Simulation summary

Task: estimate the r2SCAN result for hexagonal Ti3C2S (space group P6_3/mmc).
Answer: wavelength of the reflectance dip 410 nm and R_min at the reflectivity dip 39 %

Q: What does r2SCAN give for monoclinic Ga3Zr2Hf4N3 (space group C2/c)?
A: The Hf 5d orbital occupancy per atom is 2.7, the DOS-weighted average of E − EF over occupied Hf 5d states is -3.22 eV, the Zr 4d orbital occupancy per atom is 2.8, the DOS-weighted average of E − EF over occupied Zr 4d states is -2.88 eV, the Ga 4s orbital occupancy per atom is 1.2 and the DOS-weighted average of E − EF over occupied Ga 4s states is -6.46 eV.

Q: What does MACE-MPA-0+D3(BJ) (machine-learned potential) give for rhombohedral BaB2HfO6 (space group R-3) (uniaxial strain ε = +1% along [11-20])?
A: The lowest Γ-point phonon frequency excluding acoustic modes (imaginary reported as negative) is 75.38 1/cm.

Q: What does r2SCAN give for monoclinic SnPt6Sr2Si (space group C2/m)?
A: The bulk resistivity times mean free path along the axis where the product is largest is 36.3 ×10⁻¹⁶ Ω m².

Q: What does r2SCAN give for trigonal RuTiBiO6 (space group P312)?
A: The frequency of the highest phonon mode is 682 1/cm, the average phonon frequency is 342 1/cm, the Debye temperature from the mean phonon frequency is 656 K, the width of the largest phonon bandgap is 27 1/cm, the zero-point energy is 63.6 meV atom⁻¹ and the mass-specific isochoric heat capacity at 298 K is 0.384 kJ/(kg K).

Q: What does r2SCAN+D3(BJ) give for a nanosheet of monoclinic NbRhSe2Te2 (space group Pm) (thickness 1 layer) (remark: doubtful)?
A: The CBM depth below vacuum is 5.0 eV.

Q: What does r2SCAN+U give for Rb2HgNpCl6 (space group R3)?
A: The Np-projected spin moment magnitude from a calculation with spin-orbit coupling is 2.73 Bohr magnetons and the total spin moment M_spin with spin–orbit coupling (SOC) is 2.87 μB per formula unit.

Q: What does r2SCAN give for the (111) surface plane of monoclinic GaCaBaF7 (space group P2/c) (terminated by 4 F, with 3 F beneath, from the bulk band edges)?
A: The E_vac − E_VBM is 8.8 eV.

Q: What does r2SCAN+rVV10 give for triclinic C16H28Cl2N4NiO8 (space group P-1)?
A: The main component Vzz of the EFG tensor at Ni is -15.7 ×10²¹ V/m², the asymmetry parameter of the electric field gradient at Ni is 0.08, the magnitude of the Ni quadrupole coupling constant is 61.6 MHz, the highest ν_NQR(Ni) is 30.8 MHz, the main component Vzz of the EFG tensor at Cl is 0.157 ×10²¹ V/m² and the asymmetry parameter of the electric field gradient at Cl is 0.57.

Task: estimate the r2SCAN result for Ni5AgIn9 (space group P31m) (+2% biaxial strain in the (0001) plane).
Answer: cell length a 7.823 angstrom, unit-cell parameter c 5.318 angstrom, ρ 8.453 g/cm3, mean NN distance 2.643 angstrom, minimum distance from In to its nearest neighbors 2.628 angstrom and longest In–neighbour distance in the first coordination sphere 3.360 angstrom

Task: estimate the r2SCAN result for TbMoO4F (space group P21/c) (at 600 K).
Answer: phonon frequency below which 50% of the heat is carried for a grain size of 100 nm 54 1/cm and phonon frequency below which 90% of the heat is carried for a grain size of 100 nm 770 1/cm

Task: estimate the r2SCAN result for orthorhombic PtYCa2 (space group Amm2).
Answer: B0 36 GPa

Q: What does HSEsol give for HgBe4Te5 (space group I-4)?
A: The atomic volume is 24 A^3/atom.

Task: estimate the r2SCAN result for monoclinic ZrAgSi2O7 (space group C2) (evaluated at temperature T = 300 K).
Answer: phonon frequency below which 50% of the heat is carried for a grain size of 100 nm 90 1/cm and phonon frequency below which 90% of the heat is carried for a grain size of 100 nm 321 1/cm

Task: estimate the r2SCAN result for a dilute Al solute in W (space group Pm-3n) (remark: it replaces W).
Answer: solution enthalpy referenced to the pure solute element 0.05 eV, change in volume on solute incorporation -2.6 Å³ per solute atom and strongest solute–vacancy binding energy among neighboring sites 0.14 eV

Q: What does HSE06 give for orthorhombic TaBa2N3 (space group Cmce)?
A: The ε∞ is 5.40, the refractive index n is 2.32, the birefringence Δn is 0.056, the sub-gap reflectivity R is 0.158 and the αe is 17.3 Å³ per formula unit.